- Co2AgSb4 in R-3m: PBEsol unit cell volume (hexagonal axes) 411.7 Å³, number of formula units Z 3
- Au3AgSn4 in R3: LAK (remark: doubtful: it relaxed to a cell whose proportions differ from the given one's by over 8%) unit cell volume (hexagonal axes) 594.5 Å³, number of formula units Z 3
- titanium tritelluride (TiTe₃) in P2₁/m, No. 11: r2SCAN+rVV10 unit cell volume (8 atoms) 218.0 Å³
- Au₄Ti in I4/m, No. 87: BEEF-vdW unit cell volume 178.2 Å³, number of formula units Z 2
- strontium magnesium molybdenum oxide (Sr₂MgMoO₆) in C2/m, No. 12: r2SCAN unit cell volume 246.0 Å³, number of atoms in the cell 20
- ordered Ta₀.₅Nb₀.₅Pd₃ in P6̄m2, No. 187: PBEsol unit cell volume (8 atoms) 119.8 Å³
- hafnium(IV) telluride (HfTe₂) in R3̄m, No. 166: LDA unit cell volume (hexagonal axes, Z = 3) 255.4 Å³
- Ru₂Mg₂P in P4/mbm, No. 127: PBEsol unit cell volume 155.2 Å³, number of atoms in the cell 10
- RuTiCN in P3̄m1, No. 164: PET-MAD-S 1.6 (machine-learned potential) unit cell volume (Z = 2) 81.40 Å³, volume per atom 10.18 Å³
- In₅GeSe₃S in Cm, No. 8: r2SCAN unit cell volume (Z = 2) 479.4 Å³
- Ga₅Zr₃ in Pmmm, No. 47: r2SCAN unit cell volume (Z = 1) 144.2 Å³, volume per atom 18.02 Å³
- ZnCoFeTi₃ in I4/mmm, No. 139: PBEsol unit cell volume 319.5 Å³, number of formula units Z 4
- MgLa2GeO6 in P4/mmm: PBEsol unit cell volume 114.5 Å³, number of formula units Z 1, volume per atom 11.45 Å³
- PdNiNb in Pmmn, No. 59: PET-OMat-S (machine-learned potential) unit cell volume 175.6 Å³, number of formula units Z 4, volume per atom 14.63 Å³
- Pb2MgTeO6 in Fm-3m: HSE06+D3 unit cell volume (Z = 4) 492.0 Å³
- Cu₅OsTi₁₆Te₂ in P1, No. 1: HSE06+D3 unit cell volume (24 atoms) 362.2 Å³
- In₄CuAu in I422, No. 97: MACE-MPA-0 (machine-learned potential) unit cell volume (Z = 2) 260.6 Å³
- ordered LiTa₀.₅Nb₀.₅S₃ in R3, No. 146: SevenNet-0 (machine-learned potential) unit cell volume (hexagonal axes, 30 atoms) 619.6 Å³
- KFe(HSO₄)(SO₄)·2H₂O in P1, No. 1: r2SCAN+U unit cell volume 209.4 Å³, number of formula units Z 1
- CuPt in P6̄m2, No. 187: EAM (force field) unit cell volume (Z = 1) 25.34 Å³, volume per atom 12.67 Å³
- MnPbF₆ in R3̄, No. 148: HSE06 unit cell volume (hexagonal axes) 415.0 Å³, number of atoms in the cell 24
- Zn₃Pd₃Mg in R3̄m, No. 166: r2SCAN unit cell volume (hexagonal axes, 21 atoms) 331.8 Å³
- InCu₄La in F4̄3m, No. 216: PET-OMat-S (machine-learned potential) unit cell volume 407.0 Å³, number of formula units Z 4
- IrCoCu4Al6 in P2/m: CHGNet 0.3.0 (machine-learned potential) unit cell volume (12 atoms) 167.3 Å³
- ScAlSiO5 in P21/c: r2SCAN unit cell volume (Z = 4) 405.4 Å³
- yttrium trichloride (YCl₃) in C2/m, No. 12: PET-OMat-S+D3(BJ) (machine-learned potential) unit cell volume (Z = 4) 480.1 Å³
- Zr₃C₂ in P3̄m1, No. 164: HSE06 unit cell volume (Z = 1) 77.80 Å³
- AgCaAs in P6̄2m, No. 189: SevenNet-l3i5 (machine-learned potential) unit cell volume (9 atoms) 197.4 Å³
- Ce₃B₂N₄ in Immm, No. 71: r2SCAN unit cell volume 233.1 Å³, number of formula units Z 2
- Ga₂SrH₂ in P3̄m1, No. 164: PET-OMat-S (machine-learned potential) unit cell volume (Z = 1) 79.22 Å³
- alpha-manganese(II) molybdate in C2/m, No. 12: PBE+U unit cell volume 724.8 Å³, number of atoms in the cell 48
- WSi₃C₄ in P3m1, No. 156: PBE unit cell volume 177.8 Å³, number of formula units Z 2